Calculated properties

BaSr₂MnBr₈ (P2/m, #10) was studied in r2SCAN+U+rVV10 shifted to the HSE06 gap, where its refractive index at 589 nm (at 40° from c) equals 1.80, its refractive index at 589 nm (at 39° from a) equals 1.80 and its refractive index at 589 nm (along b) equals 1.82.

BaLaAuTe₂Se (Cmcm, #63) was studied in r2SCAN+rVV10 shifted to the HSE06 gap, where its refractive index at 589 nm (along a) equals 3.41, its refractive index at 589 nm (along b) equals 3.45 and its refractive index at 589 nm (along c) equals 3.29.

Within r2SCAN shifted to the HSE06 gap, CsAsOF₄ (P2₁/c, #14) is found to have a refractive index at 589 nm (at 25° from a) of 1.50, a refractive index at 589 nm (along b) of 1.51 and a refractive index at 589 nm (at 19° from c) of 1.52.

Within r2SCAN shifted to the HSE06 gap + SOC, TlNpO₃(TeO₃) (P1, #1) is found to have a refractive index at 589 nm (at 34° from a) of 1.98, a refractive index at 589 nm (at 52° from c) of 2.17 and a refractive index at 589 nm (at 41° from c) of 2.32.

Within r2SCAN shifted to the HSE06 gap, K₂BeO₂ (P2₁/c, #14) is found to have a refractive index at 589 nm (along a) of 1.61, a refractive index at 589 nm (along b) of 1.62 and a refractive index at 589 nm (perpendicular to the ab plane) of 1.62.

Within r2SCAN shifted to the HSE06 gap + SOC, CsK₂Au₃Bi₂ (R3̄m, #166) is found to have a refractive index at 589 nm (across c) of 4.26 and a refractive index at 589 nm (along c) of 3.98.

Within r2SCAN+U shifted to the HSE06 gap, Cu₂CoFe₃(PO₄)₆ (R3, #146) is found to have a refractive index at 589 nm (across c) of 1.31 and a refractive index at 589 nm (along c) of 1.47.

Within r2SCAN+U shifted to the HSE06 gap, SrCo₃O(PO₄)₃ (P2₁/m, #11) is found to have a refractive index at 589 nm (at 34° from c) of 2.07, a refractive index at 589 nm (at 48° from a) of 2.16 and a refractive index at 589 nm (at 21° from b) of 2.25.

Within r2SCAN shifted to the HSE06 gap, Ca₈P₅Br (I4̄, #82) is found to have a refractive index at 589 nm (across c) of 3.02 and a refractive index at 589 nm (along c) of 3.08.

Within r2SCAN+U shifted to the HSE06 gap, LiAc₂MoO₆ (P2₁/c, #14) is found to have a refractive index at 589 nm (nearly perpendicular to the ab plane) of 1.88, a refractive index at 589 nm (at 8° from a) of 2.09 and a refractive index at 589 nm (along b) of 2.16.

BaAsS2 (P21/c) was studied in r2SCAN+rVV10 shifted to the HSE06 gap, where its refractive index at 589 nm (at 9° from c) equals 2.78, its refractive index at 589 nm (nearly perpendicular to the bc plane) equals 2.96 and its refractive index at 589 nm (along b) equals 2.96.

Within r2SCAN shifted to the HSE06 gap, Bi₂Ti₄O₁₁ (C2/m, #12) is found to have a refractive index at 589 nm (at 21° from a) of 2.36, a refractive index at 589 nm (at 22° from c) of 2.49 and a refractive index at 589 nm (along b) of 2.49.